DFT results

W3OsS4 in P-1 | PBEsol | cell volume (16 atoms): 250.2 Å³
HfTaNbN3 in P21/m | PET-OMat-S (machine-learned potential) | unit cell volume: 134.9 Å³ | number of formula units Z: 2
W2CrMoO12 in Imm2 | PET-OMat-S (machine-learned potential) | conventional cell volume: 449.4 Å³ | number of formula units Z: 2 | volume per atom: 14.04 Å³
TlTaS3 in Cmc21 | r2SCAN | cell volume (Z = 4): 506.6 Å³ | volume per atom: 25.33 Å³
Sc7Rh2Se2 in Imm2 | PET-OMat-S (machine-learned potential) | unit cell volume (Z = 2): 451.4 Å³
PbGe7 in Pmm2 | PBE | unit cell volume (Z = 2): 420.2 Å³
Ti4Au4N3 in R-3m | r2SCAN | volume of the unit cell (hexagonal axes, 33 atoms): 433.3 Å³
InCoSb in F-43m | PBEsol | unit cell volume: 228.0 Å³ | number of atoms in the cell: 12 | volume per atom: 19.00 Å³
Ca3AgSn2 in P4/mmm | HSE06 | cell volume V: 164.7 Å³ | number of formula units Z: 1
ZrNbN2 in P-6m2 | PET-OMat-S (machine-learned potential) | unit-cell volume (4 atoms): 45.83 Å³ | volume per atom: 11.46 Å³
Ca3PF3 in P21/m | PBEsol | unit cell volume (Z = 2): 283.3 Å³
Sr2Pt4Si2As in I-4m2 | r2SCAN | unit-cell volume (18 atoms): 357.7 Å³ | volume per atom: 19.87 Å³
ScPd4AlGa2 in P4/mmm | r²SCAN+D3(BJ)-ATM | cell volume (8 atoms): 119.9 Å³
Ti3Co3Ge2Si in P-6 | PBEsol | cell volume V (Z = 1): 117.4 Å³
Sr3HfZr2O9 in P4/mmm | PBEsol | volume of the unit cell (15 atoms): 210.0 Å³ | volume per atom: 14.00 Å³
YScAl4 in F-43m | PET-OMat-S (machine-learned potential) | unit cell volume: 463.3 Å³ | number of formula units Z: 4